Sc6ZnP2S3 (C2/m)
functional: DFT (r2SCAN)
convex hull distance ΔE$_{hull}$: 64 meV per atom
cohesion energy: 5.11 eV/atom
DOS at the Fermi level: 0.35 per eV per atom
bare linear specific-heat coefficient γ$_{b}$: 9.8 mJ/(mol K²)
mass per unit volume: 3.69 g/cc

tetragonal Pt4 Ta3 (I4/mmm, No. 139)
functional: DFT (r2SCAN)
convex hull distance ΔE$_{hull}$: 11 meV per atom
cohesion energy: 7.39 eV/atom
DOS at the Fermi level: 0.41 per eV per atom
bare linear specific-heat coefficient γ$_{b}$: 6.79 mJ/(mol K²)
mass per unit volume: 19.05 g/cc
energy of formation including the spin-orbit interaction: -0.719 eV/atom

cubic O1 Sc4 (Pm$\bar{3}$m, No. 221)
functional: DFT (r2SCAN)
convex hull distance ΔE$_{hull}$: 88 meV per atom
cohesion energy: 4.99 eV/atom
DOS at the Fermi level: 0.60 per eV per atom
bare linear specific-heat coefficient γ$_{b}$: 7.05 mJ/(mol K²)
mass per unit volume: 3.41 g/cc

cubic Cs2 F6 Tl1 (Fm$\bar{3}$m, No. 225)
functional: DFT (r2SCAN)
convex hull distance ΔE$_{hull}$: 73 meV per atom
cohesion energy: 3.20 eV/atom
DOS at the Fermi level: 0.84 per eV per atom
bare linear specific-heat coefficient γ$_{b}$: 17.82 mJ/(mol K²)
mass per unit volume: 5.02 g/cc
energy of formation including the spin-orbit interaction: -2.218 eV/atom